DFT results

| Formula | Space group | System | experiment | Theory | Result |
|---|---|---|---|---|---|
| NaRbS4Sc2 | P-6m2 | - | - | WC | harmonic average of the effective mass of holes over crystal directions 0.557 m_e |
| AgAsRb2S4 | P-1 | - | - | r2SCAN+rVV10 | energy separation between the two highest valence bands 0.02 eV |
| Na(110) on top of ScPt(110), fit 2 | - | - | - | r2SCAN+rVV10 | work of separation W_sep 1.03 J m⁻²; d_min (film–substrate) 2.90 Å; work function of Na minus that of ScPt -0.791 eV |
| rock salt zinc oxide | - | (110) surface plane, 9.1 Å thick | ZnO (P63mc): surface ionisation energy = 7.82 eV (photothreshold) | HSE03 | surface ionization energy 5.99 eV |